Computed values

compound	space group	functional	result
ScSbO4	I41md	DFT-r2SCAN	volume of the conventional unit cell 284.4 Å³; number of formula units Z 4
triclinic Hf3STe4Se	P1, #1	rVV10	volume of the conventional unit cell (Z = 1) 266.0 Å³
trigonal ordered Mg0.5Zn0.5O	P3m1, #156	DFT-PBEsol	volume of the conventional unit cell 142.3 Å³; number of atoms in the cell 12
tetragonal NaBS2O8	P-4, #81	DFT-r2SCAN	volume of the conventional unit cell (Z = 1) 143.5 Å³